Computed values

nordenskiöldine (CaSn(BO3)2) was studied in r²SCAN, where its hole mass (in the ab plane) equals 2.5 m_e and its hole mass (along c) equals 9.3 m_e.

Within r²SCAN, CaCuMg14O16 (space group P4/mmm, No. 123) is found to have a hole mass (in the ab plane) of 33 m_e and a hole mass (along c) of 2.6 m_e.

Within r²SCAN, BaTiO3 (space group C2221, No. 20) is found to have a hole mass (along b) of 2.3 m_e, a hole mass (along a) of 2.3 m_e and a hole mass (along c) of 3.5 m_e.

Within r²SCAN+rVV10, VTe (space group P4/nmm, No. 129) is found to have a hole mass (in the ab plane) of 0.61 m_e and a hole mass (along c) of 0.25 m_e.

Ag2V3PoS6 (space group P-62m, No. 189) was studied in r²SCAN, where its hole mass (in the ab plane) equals 0.84 m_e and its hole mass (along c) equals 2.1 m_e.

C6H8AgN3O2 (space group P21, No. 4) was studied in r²SCAN+rVV10, where its hole mass (along c) equals 2.1 m_e, its hole mass (normal to the bc plane) equals 3.3 m_e and its hole mass (along b) equals 16 m_e.

Within r²SCAN+rVV10, CrSbS3 (space group Pnma) is found to have a hole mass (along a) of 0.57 m_e, a hole mass (along b) of 0.81 m_e and a hole mass (along c) of 1.6 m_e.

AlV3O6 (space group C2) was studied in r²SCAN+U, where its hole mass (along a) equals 42 m_e.

CsRe(PO4)2 (space group P-3, No. 147) was studied in r²SCAN, where its hole mass (in the ab plane) equals 5.5 m_e.

Within r²SCAN+rVV10, C12H15ClFN (space group P21) is found to have a hole mass (along a) of 3.4 m_e and a hole mass (along b) of 4.6 m_e.

SrZn2(AsO4)2 (space group P21/c, No. 14) was studied in r²SCAN, where its hole mass (at 2° from c) equals 6.5 m_e and its hole mass (along b) equals 37 m_e.

Na2Tl3RhF9 (space group P-3m1) was studied in r²SCAN, where its hole mass (in the ab plane) equals 3.3 m_e and its hole mass (along c) equals 3.9 m_e.

Within r²SCAN+rVV10, SbPS4 (space group C2221) is found to have a hole mass (along a) of 0.86 m_e, a hole mass (along c) of 1.0 m_e and a hole mass (along b) of 3.9 m_e.

Within r²SCAN+U+rVV10, In2CrCl2F2 (space group P-1, No. 2) is found to have a hole mass (along a) of 6.1 m_e and a hole mass (at 12° from [111]) of 48 m_e.

Within r²SCAN, LaAmZr2O7 (space group Imma, No. 74) is found to have a hole mass (along a) of 2.0 m_e.

Within r²SCAN, CsH2BrF8 (space group C2/m, No. 12) is found to have a hole mass (along b) of 3.5 m_e and a hole mass (at 7° from a) of 43 m_e.

RbAgCuF6 (space group C2) was studied in r²SCAN, where its hole mass (at 3° from a) equals 16 m_e.

Ag2TcBr6 (space group R-3, No. 148) was studied in r²SCAN+rVV10, where its hole mass (in the ab plane) equals 3.4 m_e and its hole mass (along c) equals 7.9 m_e.

Within r²SCAN+rVV10, RbLi2TeCl (space group I4mm, No. 107) is found to have a hole mass (in the ab plane) of 0.74 m_e.

Within r²SCAN, Rb3RhF7 (space group Cm, No. 8) is found to have a hole mass (at 20° from the normal to the bc plane) of 14 m_e, a hole mass (along b) of 16 m_e and a hole mass (at 20° from c) of 38 m_e.

Within r²SCAN, NaSrScF6 (space group P-31c, No. 163) is found to have a hole mass (in the ab plane) of 46 m_e and a hole mass (along c) of 15 m_e.

Within r²SCAN, La2PtO4 (space group Cmce) is found to have a hole mass (along c) of 1.1 m_e, a hole mass (along b) of 1.1 m_e and a hole mass (along a) of 48 m_e.

Within r²SCAN+rVV10, Cs2HgBr2F2 (space group I4/mmm, No. 139) is found to have a hole mass (in the ab plane) of 1.7 m_e.

Rb3CuMg2Br9 (space group C2/m, No. 12) was studied in r²SCAN+rVV10, where its hole mass (along b) equals 0.58 m_e.

MnPo2O6 (space group P21/c, No. 14) was studied in r²SCAN+U, where its hole mass (at 10° from the normal to the bc plane) equals 1.6 m_e, its hole mass (along b) equals 2.8 m_e and its hole mass (at 10° from c) equals 6.9 m_e.

CrP4O11 (space group P21/c, No. 14) was studied in r²SCAN+U, where its hole mass (at 2° from [101]) equals 16 m_e.

TlBa2LaCu2O7 (space group Pmm2, No. 25) was studied in r²SCAN, where its hole mass (along c) equals 0.39 m_e and its hole mass (along a) equals 0.40 m_e.

Within r²SCAN+rVV10, FrCl4F (space group C2/m, No. 12) is found to have a hole mass (at 10° from [101]) of 1.7 m_e, a hole mass (along b) of 17 m_e and a hole mass (at 9° from [10−1]) of 23 m_e.

CaLaON (space group P4/mmm) was studied in r²SCAN, where its hole mass (in the ab plane) equals 0.47 m_e and its hole mass (along c) equals 2.0 m_e.

Within r²SCAN, Ac2HgO4 (space group C2/m, No. 12) is found to have a hole mass (along b) of 5.2 m_e, a hole mass (at 3° from a) of 5.7 m_e and a hole mass (at 3° from the normal to the ab plane) of 46 m_e.

KTcF8 (space group P4/nmm) was studied in r²SCAN, where its hole mass (in the ab plane) equals 12 m_e.

FrPbCl3 (space group P4/mbm, No. 127) was studied in r²SCAN+rVV10, where its hole mass (in the ab plane) equals 0.28 m_e and its hole mass (along c) equals 0.25 m_e.